Computed values

formula; symmetry; theory; result
B1 AlAs; -; PET-OMAD-S (machine-learned potential); "volume of the conventional unit cell (8 atoms) 144.1 Å³; volume per atom 18.01 Å³"
Mn₆Fe₃Co₂Ni; Cm, no. 8; PET-OMAD-S (machine-learned potential); "unit cell volume (48 atoms) 482.5 Å³; volume per atom 10.05 Å³"
U2BeN; Cmcm; r²SCAN; cell volume (Z = 4) 260.3 Å³
Hf₃VC₂As₂; P3m1, no. 156; r²SCAN; "cell volume V 118.9 Å³; number of atoms in the cell 8"
fluorite-type PtGa2; Fm-3m; GGA-PBEsol; "unit cell volume 208.6 Å³; number of atoms in the cell 12; volume per atom 17.38 Å³"
TaAu; Cmme; LDA; volume of the conventional unit cell (8 atoms) 135.5 Å³
WN; P6₃mc, no. 186; LDA; "cell volume V 45.17 Å³; number of atoms in the cell 4"
VCrSi4; P6422; r²SCAN; "unit cell volume 217.8 Å³; number of formula units Z 3"